First-principles data

Within r²SCAN+rVV10, FeOCl-type TiNI (at 300 kelvin) is found to have a phonon frequency at 50% of cumulative κ_lat (grain size 100 nm) of 88 cm⁻¹ and a phonon frequency at 90% of cumulative κ_lat (grain size 100 nm) of 465 cm⁻¹.
PtCo₂ (C2/m, No. 12) was studied in r2SCAN, where its Co 3d PDOS at EF (states/eV/Co atom) equals 0.84 and its Pt 5d PDOS at EF (states/eV/Pt atom) equals 0.34.
In₃FeLa₃Ge₂ (P6̄2m, No. 189) was studied in r2SCAN, where its DOS at the Fermi level equals 0.38 per eV per atom.
Within r²SCAN+U and HSE06, V₅RbS₈ (Cm, No. 8) (remark: signs depend on the cell's orientation) is found to have an e31 coefficient of 0.14 C/m², an e32 coefficient of 0.00 C/m², an e33 coefficient of -0.02 C/m², an e34 coefficient of -0.04 C/m², an e35 coefficient of 0.13 C/m² and an e36 coefficient of 0.13 C/m².
LaBa₂SbO₆ (R3̄, No. 148) was studied in HSE06, where its theoretical Eg (direct) equals 5.92 eV, its theoretical Eg^SOC equals 5.86 eV and its theoretical spin-orbit-corrected direct band-gap energy equals 5.93 eV.
CrMnRbF₆ (P312, No. 149) was studied in r²SCAN+U, where its mean atoms-in-molecules (AIM) basin volume for Rb equals 27.1 Å^3, its mean atoms-in-molecules (AIM) basin volume for Mn equals 10.4 Å^3, its mean atoms-in-molecules (AIM) basin volume for Cr equals 7.5 Å^3 and its mean atoms-in-molecules (AIM) basin volume for F equals 16.1 Å^3.
NbRb₂FrTe₄ (I4̄2m, No. 121) was studied in r2SCAN, where its electron effective mass equals 0.83 mₑ.
Within r2SCAN, Cu₃Sc₃Sb₄ (I4̄3d, No. 220) is found to have a bulk modulus of 87 GPa.
Sc2Pd2Si (C2/c) was studied in r2SCAN, where its real part ε1 of the complex permittivity for 633 nm light equals -3.7 and its ε″(633 nm) equals 17.
Within r²SCAN+U, ZrCrSbO₆ (P4₂nm, No. 102) is found to have a 1D u_rms(Cr) at 0 K of 0.036 angstrom, a 1D u_rms(Zr) at 0 K of 0.033 angstrom, a 1D u_rms(Sb) at 0 K of 0.028 angstrom and a 1D u_rms(O) at 0 K of 0.053 angstrom.
Within r2SCAN, Rh₂ZrSr (P4/mmm, No. 123) is found to have a volume per atom of 20.3 Å³/atom.
Within r2SCAN, ZnSn₂Pb₂S₅ (R3m, No. 160) (remark: doubtful: it relaxed to a cell whose proportions differ from the given one's by over 8%) is found to have a volume per atom of 24.9 Å³/atom.